Computed values

compound & symmetry & method & remark & result \\
\hline
cubic Ag2O & Pn-3m & HSE & - & net magnetisation per formula unit 0.00 μB \\
ZrPO$_{4}$ & I4$_{1}$/amd, No. 141 & r²SCAN & - & total magnetic moment 0.00 μB per formula unit \\
Gd$_{2}$Ge$_{3}$N$_{4}$O$_{3}$ & P$\bar{4}$2$_{1}$m, No. 113 & PBE+U & another spin order may be lower & magnetic moment 14.00 μB/formula unit \\
PrPd2In & P63/mmc & r²SCAN+rVV10 & 4f moments left out & total spin moment 0.00 μB per formula unit \\